Q: What does DFT (LDA) give for Cs3 I2 O1 Rb1 (space group No. 71)?
A: The unit cell volume (14 atoms) is 571.1 Å³.

Task: estimate the DFT-PBEsol result for Fe₆In₂SnPb₃ intermetallic (space group No. 44) (remark: not the ground state).
Answer: unit cell volume (24 atoms) 434.9 Å³ and volume per atom 18.12 Å³

Q: What does PET-OMat-S (machine-learned potential) give for Mn₂PtPd intermetallic (space group No. 47) (remark: not the ground state)?
A: The unit cell volume is 60.41 Å³, the number of formula units Z is 1 and the volume per atom is 15.10 Å³.

Q: What does OFR2 give for WRu₂Ni intermetallic (space group No. 139)?
A: The unit cell volume (Z = 2) is 106.6 Å³.

Task: estimate the DFT-PBE result for U5Ge3Si (space group P63/mcm).
Answer: unit cell volume (Z = 2) 368.6 Å³

Q: What does DFT-PBE give for ScSn₂VO₆ (scandium tin vanadium oxide) (space group No. 123)?
A: The unit cell volume (Z = 1) is 126.2 Å³ and the volume per atom is 12.62 Å³.

Q: What does DFT-r2SCAN give for B2 YRh?
A: The unit cell volume is 39.92 Å³, the number of atoms in the cell is 2 and the volume per atom is 19.96 Å³.

Task: estimate the PET-OMAD-S (machine-learned potential) result for Mg2SSe (space group P3m1).
Answer: unit cell volume 97.09 Å³ and number of formula units Z 1

Task: estimate the DFT-r2SCAN result for PtCu6 (space group R-3m).
Answer: unit cell volume (hexagonal axes) 254.3 Å³ and number of formula units Z 3

Task: estimate the DFT-r2SCAN result for CaMg₂Ge₂ (calcium magnesium germanide) (space group No. 139).
Answer: unit cell volume 220.9 Å³ and number of formula units Z 2

Q: What does DFT-HSE06 give for TaNbCu3Ag3 (space group P4mm)?
A: The unit cell volume is 122.4 Å³ and the number of formula units Z is 1.

Q: What does DFT-r2SCAN give for Li2CrH6 (space group P-62m)?
A: The unit cell volume is 57.42 Å³, the number of formula units Z is 1 and the volume per atom is 6.380 Å³.